Simulation summary

When Mg2HgZnS4 in P3m1 is calculated with DFT (PBEsol) (remark: doubtful), the average high-frequency dielectric constant is 5.723 and the orientationally averaged refractive index in the long-wavelength limit is 2.392.
When RbAsCl4 in C2 is calculated with r2SCAN meta-GGA, the average high-frequency dielectric constant is 2.794 and the orientationally averaged refractive index in the long-wavelength limit is 1.672.
When ordered GaTa0.5Nb0.5O4 in Cm is calculated with DFT (PBEsol), the average high-frequency dielectric constant is 4.429 and the orientationally averaged refractive index in the long-wavelength limit is 2.104.
We ran DFT (PBEsol) on Y2ScInN4 in Cmmm (at 2 GPa) (remark: doubtful) and found that its average high-frequency dielectric constant is 10.14 and its orientationally averaged refractive index in the long-wavelength limit is 3.184.